DFT results

compound, space group, case, method, remark, effective mass of electrons [m_e]
α-ZrNCl, -, "freestanding sheet, 2L", HSE06+D3(BJ), -, 0.36
kesterite-type MgCu2SnSe4, -, -, r2SCAN meta-GGA, doubtful: the gap is so narrow that the bands may be inverted, 0.06
Ba2InAlO5, P6_3/mmc, -, r2SCAN meta-GGA, -, 0.49
Y4InAl2N7, R3m, -, r2SCAN meta-GGA, -, 0.43
Cs2TlMo3F12, C2/m, -, r²SCAN+U, -, 1.30
MgBe3Se4, P-43m, "+3% (001) biaxial strain, out-of-plane dimension fixed", DFT (PBEsol), -, 0.44